With DFT-PBEsol, we obtain for FeSi-type ruthenium monosilicide a cell volume (Z = 4) of 103.0 Å³. Calculations on K₃LiSi₄ (space group Pnma) with DFT-r2SCAN yield a cell volume of 953.6 Å³, a number of formula units Z of 4 and a volume per atom of 29.80 Å³.